Calculated properties

Task: estimate the r2SCAN+rVV10 result for Cs2PdI2Cl2 (space group Pmm2).
Answer: electron density-of-states effective mass 1.6 m_0, effective conduction band density of states (300 K) 4.9e+19 cm^-3, CB1–CB2 separation 3.50 eV, effective hole mass 3.5 m_0, m_h* (DOS) 6.5 m_0 and VB effective density of states at 300 K 4.2e+20 cm^-3

Task: estimate the r²SCAN result for Ca2ZrS4 (space group Pbam).
Answer: electron density-of-states effective mass 1.3 m_0, effective conduction band density of states (300 K) 3.9e+19 cm^-3, CB1–CB2 separation 0.00 eV, effective hole mass 1.1 m_0, m_h* (DOS) 1.1 m_0 and VB effective density of states at 300 K 2.9e+19 cm^-3

Q: What does r2SCAN+U give for CrSbF4 (space group Pmn21)?
A: The electron density-of-states effective mass is 4.6 m_0, the effective conduction band density of states (300 K) is 2.5e+20 cm^-3, the E(next same-spin CB) − E(lowest CB) is 0.00 eV, the effective hole mass is 1.6 m_0, the m_h* (DOS) is 2.1 m_0 and the VB effective density of states at 300 K is 7.4e+19 cm^-3.

Task: estimate the r²SCAN result for SrTmCuSe3 (space group Cmcm).
Answer: electron density-of-states effective mass 0.66 m_0, effective conduction band density of states (300 K) 1.3e+19 cm^-3, CB1–CB2 separation 0.40 eV, effective hole mass 0.80 m_0, m_h* (DOS) 0.97 m_0 and VB effective density of states at 300 K 2.4e+19 cm^-3

Task: estimate the r²SCAN result for barium antimonate (space group Fddd).
Answer: electron density-of-states effective mass 0.43 m_0, effective conduction band density of states (300 K) 7.1e+18 cm^-3, CB1–CB2 separation 1.48 eV, effective hole mass 3.1 m_0, m_h* (DOS) 4.4 m_0 and VB effective density of states at 300 K 2.3e+20 cm^-3

Task: estimate the r²SCAN result for Tl3AcAs2O6 (space group P-3m1).
Answer: electron density-of-states effective mass 12 m_0, effective conduction band density of states (300 K) 9.8e+20 cm^-3, CB1–CB2 separation 0.00 eV, effective hole mass 1.2 m_0, m_h* (DOS) 3.4 m_0 and VB effective density of states at 300 K 1.6e+20 cm^-3

Q: What does r2SCAN+rVV10 give for C6H6Br2O3 (space group C2/c)?
A: The electron density-of-states effective mass is 4.6 m_0, the effective conduction band density of states (300 K) is 2.5e+20 cm^-3, the CB1–CB2 separation is 0.00 eV, the effective hole mass is 2.9 m_0, the m_h* (DOS) is 5.8 m_0 and the VB effective density of states at 300 K is 3.5e+20 cm^-3.

Q: What does r2SCAN+rVV10 give for C20H24N2O6 (space group P-1)?
A: The electron density-of-states effective mass is 2.3 m_0, the effective conduction band density of states (300 K) is 8.6e+19 cm^-3, the CB1–CB2 separation is 1.25 eV, the effective hole mass is 6.7 m_0, the m_h* (DOS) is 7.0 m_0 and the VB effective density of states at 300 K is 4.6e+20 cm^-3.

Task: estimate the r2SCAN+rVV10 result for C11H12OS2 (space group P-1).
Answer: electron density-of-states effective mass 13 m_0, effective conduction band density of states (300 K) 1.2e+21 cm^-3, CB1–CB2 separation 0.10 eV, effective hole mass 7.3 m_0, m_h* (DOS) 7.1 m_0 and VB effective density of states at 300 K 4.7e+20 cm^-3

Task: estimate the r2SCAN+rVV10 result for FrLiMgS2 (space group I-4m2).
Answer: electron density-of-states effective mass 0.48 m_0, effective conduction band density of states (300 K) 8.4e+18 cm^-3, CB1–CB2 separation 0.67 eV, effective hole mass 2.9 m_0, m_h* (DOS) 7.2 m_0 and VB effective density of states at 300 K 4.9e+20 cm^-3

Task: estimate the r²SCAN result for NaSrPaO4 (space group Imma).
Answer: electron density-of-states effective mass 7.4 m_0, effective conduction band density of states (300 K) 5e+20 cm^-3, CB1–CB2 separation 0.19 eV, effective hole mass 5.8 m_0, m_h* (DOS) 8.7 m_0 and VB effective density of states at 300 K 6.4e+20 cm^-3

Task: estimate the r²SCAN result for AlSiAs3 (space group Pnma).
Answer: electron density-of-states effective mass 0.44 m_0, effective conduction band density of states (300 K) 7.4e+18 cm^-3, CB1–CB2 separation 0.00 eV, effective hole mass 0.36 m_0, m_h* (DOS) 0.69 m_0 and VB effective density of states at 300 K 1.4e+19 cm^-3

Task: estimate the r2SCAN+rVV10 result for Ca3SnSe4 (space group Cmmm).
Answer: electron density-of-states effective mass 0.66 m_0, effective conduction band density of states (300 K) 1.3e+19 cm^-3, CB1–CB2 separation 0.02 eV, effective hole mass 0.87 m_0, m_h* (DOS) 2.0 m_0 and VB effective density of states at 300 K 7.2e+19 cm^-3

Task: estimate the r²SCAN result for Na2PtO3 (space group Fddd).
Answer: electron density-of-states effective mass 3.1 m_0, effective conduction band density of states (300 K) 1.4e+20 cm^-3, CB1–CB2 separation 0.10 eV, effective hole mass 2.4 m_0, m_h* (DOS) 2.5 m_0 and VB effective density of states at 300 K 1e+20 cm^-3

Task: estimate the r²SCAN result for Ag5Rh2F12 (space group C2/m).
Answer: electron density-of-states effective mass 8.4 m_0, effective conduction band density of states (300 K) 6.1e+20 cm^-3, E(next same-spin CB) − E(lowest CB) 0.56 eV, effective hole mass 6.8 m_0, m_h* (DOS) 5.8 m_0 and VB effective density of states at 300 K 3.5e+20 cm^-3

Q: What does r2SCAN+U give for NaFePO4 (space group Pnma)?
A: The electron density-of-states effective mass is 1.0 m_0, the effective conduction band density of states (300 K) is 2.6e+19 cm^-3, the E(next same-spin CB) − E(lowest CB) is 0.17 eV, the m_h* (DOS) is 27 m_0, the VB effective density of states at 300 K is 3.4e+21 cm^-3 and the energy separation to the next valence band of the same spin is 0.00 eV.

Task: estimate the r²SCAN result for RbBeF3 (space group P212121).
Answer: electron density-of-states effective mass 0.58 m_0, effective conduction band density of states (300 K) 1.1e+19 cm^-3, CB1–CB2 separation 0.88 eV, effective hole mass 15 m_0, m_h* (DOS) 19 m_0 and VB effective density of states at 300 K 2e+21 cm^-3

Q: What does r2SCAN+rVV10 give for C12H36Br2P4Tc (space group I-42m)?
A: The electron density-of-states effective mass is 4.9 m_0, the effective conduction band density of states (300 K) is 2.7e+20 cm^-3, the E(next same-spin CB) − E(lowest CB) is 1.28 eV, the energy distance to the bottom of the conduction band of opposite spin is 1.27 eV, the effective hole mass is 10 m_0 and the m_h* (DOS) is 5.6 m_0.

Task: estimate the r²SCAN result for NaAg(BF4)2 (space group R-3).
Answer: electron density-of-states effective mass 0.81 m_0, effective conduction band density of states (300 K) 1.8e+19 cm^-3, CB1–CB2 separation 4.23 eV and VB1–VB2 splitting 0.00 eV

Task: estimate the r²SCAN result for RbZn4As3 (space group R-3m).
Answer: electron density-of-states effective mass 0.15 m_0, effective conduction band density of states (300 K) 1.4e+18 cm^-3, CB1–CB2 separation 0.77 eV, effective hole mass 0.47 m_0, m_h* (DOS) 1.0 m_0 and VB effective density of states at 300 K 2.6e+19 cm^-3

Task: estimate the r2SCAN+rVV10 result for Na2CePrSe4 (space group P2/m).
Answer: electron density-of-states effective mass 1.3 m_0, effective conduction band density of states (300 K) 3.6e+19 cm^-3, E(next same-spin CB) − E(lowest CB) 0.00 eV, m_h* (DOS) 28 m_0, VB effective density of states at 300 K 3.7e+21 cm^-3 and energy separation to the next valence band of the same spin 1.46 eV

Q: What does r²SCAN give for hexagonal potassium hexafluorogermanate (space group P63mc)?
A: The electron density-of-states effective mass is 0.66 m_0, the effective conduction band density of states (300 K) is 1.3e+19 cm^-3, the CB1–CB2 separation is 0.95 eV, the effective hole mass is 16 m_0, the m_h* (DOS) is 22 m_0 and the VB effective density of states at 300 K is 2.6e+21 cm^-3.

Q: What does r2SCAN+U give for Ca2VWO6 (space group I4/m)?
A: The electron density-of-states effective mass is 9.1 m_0, the effective conduction band density of states (300 K) is 6.9e+20 cm^-3, the E(next same-spin CB) − E(lowest CB) is 0.07 eV, the effective hole mass is 3.1 m_0, the m_h* (DOS) is 9.6 m_0 and the VB effective density of states at 300 K is 7.4e+20 cm^-3.

Q: What does r²SCAN give for AgBOF2 (space group P21/c)?
A: The electron density-of-states effective mass is 0.58 m_0, the effective conduction band density of states (300 K) is 1.1e+19 cm^-3, the CB1–CB2 separation is 0.88 eV, the effective hole mass is 25 m_0, the m_h* (DOS) is 16 m_0 and the VB effective density of states at 300 K is 1.7e+21 cm^-3.

Q: What does r2SCAN+rVV10 give for C13H11N3O2 (space group Cc)?
A: The electron density-of-states effective mass is 6.3 m_0, the effective conduction band density of states (300 K) is 3.9e+20 cm^-3, the CB1–CB2 separation is 0.00 eV, the effective hole mass is 4.3 m_0, the m_h* (DOS) is 4.2 m_0 and the VB effective density of states at 300 K is 2.2e+20 cm^-3.

Q: What does r2SCAN+rVV10 give for Ag2SnSiTe4 (space group Fmm2)?
A: The electron density-of-states effective mass is 0.22 m_0, the effective conduction band density of states (300 K) is 2.7e+18 cm^-3, the CB1–CB2 separation is 1.58 eV, the effective hole mass is 0.33 m_0, the m_h* (DOS) is 1.1 m_0 and the VB effective density of states at 300 K is 2.9e+19 cm^-3.

Q: What does r²SCAN give for Sc4N2Se3 (space group C2/m)?
A: The electron density-of-states effective mass is 2.0 m_0, the effective conduction band density of states (300 K) is 7.2e+19 cm^-3, the CB1–CB2 separation is 0.82 eV, the effective hole mass is 0.85 m_0, the m_h* (DOS) is 2.0 m_0 and the VB effective density of states at 300 K is 7.4e+19 cm^-3.

Task: estimate the r2SCAN+rVV10 result for NaInSeS (space group I212121).
Answer: electron density-of-states effective mass 0.26 m_0, effective conduction band density of states (300 K) 3.3e+18 cm^-3, CB1–CB2 separation 1.55 eV, effective hole mass 0.81 m_0, m_h* (DOS) 0.84 m_0 and VB effective density of states at 300 K 1.9e+19 cm^-3

Task: estimate the r2SCAN+U result for SrMn3(CO3)4 (space group R32).
Answer: electron density-of-states effective mass 2.6 m_0, effective conduction band density of states (300 K) 1e+20 cm^-3, E(next same-spin CB) − E(lowest CB) 0.07 eV, effective hole mass 7.1 m_0, m_h* (DOS) 8.3 m_0 and VB effective density of states at 300 K 6e+20 cm^-3

Task: estimate the r2SCAN+rVV10 result for Sr4Bi2S (space group Cmce).
Answer: electron density-of-states effective mass 0.14 m_0, effective conduction band density of states (300 K) 1.3e+18 cm^-3, CB1–CB2 separation 0.49 eV, effective hole mass 0.78 m_0, m_h* (DOS) 0.94 m_0 and VB effective density of states at 300 K 2.3e+19 cm^-3

Task: estimate the r2SCAN+U result for Mn2Ti3V(PO4)6 (space group P1).
Answer: electron density-of-states effective mass 17 m_0, effective conduction band density of states (300 K) 1.7e+21 cm^-3, E(next same-spin CB) − E(lowest CB) 0.01 eV, m_h* (DOS) 17 m_0, VB effective density of states at 300 K 1.7e+21 cm^-3 and energy separation to the next valence band of the same spin 0.86 eV